DFT results

crystal; space group; case; method; net magnetic moment [μB per atom]
Ti3CSe; Cmcm; -; DFT-r2SCAN; 0.00
CrPSiO; Pmc21; spins 90° spiral; DFT-HSE06; 0.00
InGeI3; Pnma; -; r2SCAN+rVV10; 0.00
Sr4TlPb3; Im-3m; -; DFT-r2SCAN; 0.00